Computed values

Task: estimate the r2SCAN result for Zr3Tc2Cu (P4/mmm).
Answer: unit cell volume (Z = 1) 105.7 Å³

Task: estimate the PBE result for BaCaTi2O6 (P4/mmm).
Answer: volume of the conventional unit cell 123.2 Å³ and number of formula units Z 1

Task: estimate the r2SCAN result for LuNi5 (P6/mmm).
Answer: cell volume V (6 atoms) 77.64 Å³ and volume per atom 12.94 Å³

Task: estimate the PBE+D4 result for Al4TeSe2S (P3m1).
Answer: volume of the unit cell (8 atoms) 201.3 Å³

Task: estimate the MACE-MPA-0 (machine-learned potential) result for rock-salt SnSe.
Answer: conventional cell volume (8 atoms) 221.0 Å³

Q: What does r2SCAN give for AlB2-type NbB2?
A: The conventional cell volume (Z = 1) is 27.63 Å³ and the volume per atom is 9.209 Å³.

Q: What does PET-OMAD-S (machine-learned potential) give for Li2PbNP (P4/mmm)?
A: The conventional cell volume (5 atoms) is 76.07 Å³.

Q: What does r2SCAN give for HfTiIr (Imma)?
A: The cell volume V (Z = 4) is 205.8 Å³.

Task: estimate the PBEsol result for CoTa2 (Fm-3m).
Answer: unit cell volume (12 atoms) 202.2 Å³

Task: estimate the PBEsol result for Li2TlAsS4 (I-42m).
Answer: unit cell volume (Z = 2) 346.5 Å³ and volume per atom 21.66 Å³

Q: What does r²SCAN+rVV10 give for Rb6Po2S (Pnma)?
A: The unit cell volume is 1538 Å³, the number of atoms in the cell is 36 and the volume per atom is 42.73 Å³.

Task: estimate the r²SCAN+rVV10 result for C19H16ClNO3 (P21).
Answer: unit-cell volume (80 atoms) 786.4 Å³ and volume per atom 9.830 Å³

Q: What does MACE-MPA-0 (machine-learned potential) give for MgSc2Fe (P4/mmm)?
A: The cell volume V is 77.74 Å³ and the number of atoms in the cell is 4.

Q: What does PBEsol give for In2AlP3 (Cc)?
A: The unit-cell volume is 565.6 Å³ and the number of atoms in the cell is 24.

Task: estimate the r²SCANh result for BaMgSn (P4/nmm).
Answer: unit cell volume (6 atoms) 199.2 Å³

Q: What does PET-OMAD-S (machine-learned potential) give for CaAl2P2 (R-3m)?
A: The conventional cell volume (hexagonal axes, Z = 3) is 314.0 Å³.